Simulation summary

## F4LuRb2 [I4/mmm]
r2SCAN+rVV10 results
nearest neighbours (Lu–F): 2.10 Å
nearest neighbours (Rb–F): 3.15 Å

## BiLaSr [I4/mmm]
r2SCAN+rVV10 results
site moments (La): 0.37 μB

## AuMgNb [P6_3/mmc]
DFT (PBEsol) results
density of states within about 0.2 eV of the Fermi level: 0.834 states/eV per atom
shear modulus (Hill average): 38.51 GPa
Young's modulus (Hill average): 105.2 GPa
elastic constant C11: 196.1 GPa
elastic constant C12: 106.4 GPa
elastic constant C13: 78.09 GPa

## AuS2Sb [C2/c]
r2SCAN+rVV10 results
energy above hull: 45 meV/atom
cohesive energy: 3.37 eV/atom
density: 6.35 g/cm³
formation energy with spin-orbit coupling: -0.159 eV/atom

## Ca2Cu9Y [R-3m]
r2SCAN meta-GGA results
absorption of a small sphere in water (400 to 700 nm): 28 μm²/μm³
absorption of a small sphere in water (700 to 1350 nm): 3.5 μm²/μm³

## Hg2STe [R3m]
HSE06 hybrid DFT results
theoretical band gap: 0.00 eV

## Cu4Te4Zr [I-42m]
r2SCAN and r2SCAN+rVV10 results
remark: signs depend on the cell's orientation
ions' part of the Pockels coefficient (r63): -0.34 pm/V
ions' part of the Pockels coefficient (r41): -0.53 pm/V

## AuSrTe3Y [Pnma]
r2SCAN+rVV10 results
energy above hull: 11 meV/atom
cohesive energy: 4.32 eV/atom
density: 6.92 g/cm³
formation energy with spin-orbit coupling: -1.376 eV/atom

## PtGe2 [Pnnm]
DFT (PBEsol) results
resistivity at 300 K: 24.9 μΩ cm
expt.: resistivity 28.2 μΩ cm

## Ba2Cu2O2S2Zn [I4/mmm]
r2SCAN meta-GGA results
mean electron effective mass: 0.22 electron masses

## Cu2F5 [C2/c]
r2SCAN meta-GGA results
elastic constant (C11): 130 GPa
elastic constant (C12): 41.4 GPa
elastic constant (C13): 43.4 GPa
elastic constant (C22): 110 GPa
elastic constant (C23): 58.5 GPa
elastic constant (C33): 132 GPa

## RuSi2V5 [P-4m2]
r2SCAN meta-GGA results
nearest neighbours (V–V): 2.31 Å
nearest neighbours (V–Ru): 2.35 Å
nearest neighbours (V–Si): 2.59 Å